Simulation summary

formula & space group & system & method & result \\
\hline
Cu3AsSe4 & I-42m & neutral Se vacancy, Se-rich & r²SCAN & defect formation energy 1.08 eV \\
Y3BiO7 & P-1 & self-trapped hole & r²SCAN & trapping energy 0.78 eV; level position above the VBM 1.93 eV; structural distortion energy ΔE_dist 1.15 eV \\